compound; space group; functional; computed E_g^dir (with SOC) [eV]
HgTeI; C2/m; r²SCAN+rVV10; 1.14
RbPbNbO4; P2_1/m; DFT-r2SCAN; 3.83
K2TlPaS4; P2/m; r²SCAN+rVV10; 1.16
PbBiO2(NO3); Cm; r²SCAN+rVV10; 2.29